Computed values

LaScO<sub>3</sub>/PbHf<sub>0.5</sub>Ge<sub>0.5</sub>O<sub>3</sub> heterojunction, strained to LaScO<sub>3</sub> (001) by a dielectric-dependent hybrid+SOC (remark: this method failed a lab check: barrier for electrons) → conduction band discontinuity ΔE<sub>c</sub> (positive if higher in PbHf<sub>0.5</sub>Ge<sub>0.5</sub>O<sub>3</sub>) -2.223 eV
Sr<sub>2</sub>Bi<sub>2</sub>O<sub>2</sub>Se<sub>3</sub> (C2/m, No. 12) by HSE06+SOC → Seebeck coefficient at zero doping and T = 600 K 125 μV K⁻¹, Seebeck coefficient at zero doping and T = 900 K 133 μV K⁻¹
FrScSe<sub>2</sub> (P6<sub>3</sub>/mmc, No. 194) by r2SCAN+D3(BJ) → lowest zone-center optical phonon frequency (negative if imaginary) 36.62 cm^-1, average high-frequency dielectric constant 6.135, isotropically averaged refractive index n(λ → ∞) 2.477, n<sub>e</sub> − n<sub>o</sub> -0.202
CoNi<sub>3</sub>In<sub>4</sub> (Im-3m, No. 229) by HSE06 → mean atomic volume 15.4 A^3/atom